Within r2SCAN+rVV10, with polar phonons by Feynman's polaron, Zn2SnSe4 (I-4) is found to have a large-polaron mass m_pol (electrons) of 0.161 mₑ.
AgCdF3 (R3c) was studied in r2SCAN, with polar phonons by Feynman's polaron, where its large-polaron mass m_pol (electrons) equals 0.982 mₑ.
Be2BrF3 (Ima2) was studied in r2SCAN, with polar phonons by Feynman's polaron, where its large-polaron mass m_pol (electrons) equals 0.762 mₑ.
HfS2 (Fd-3m) was studied in r2SCAN, with polar phonons by Feynman's polaron, where its large-polaron mass m_pol (electrons) equals 0.436 mₑ and its hole large-polaron effective mass equals 1.290 mₑ.